C12H14N2O4SZn in P-1 by r²SCAN+rVV10 shifted to the HSE06 gap -> refractive index n (λ → ∞) 1.77, electronic contribution to the dielectric constant 3.14, RI at 589 nm 1.82, long-wavelength refractive-index anisotropy 0.354, optical anisotropy Δn (589 nm) 0.412, Abbe number Vd 21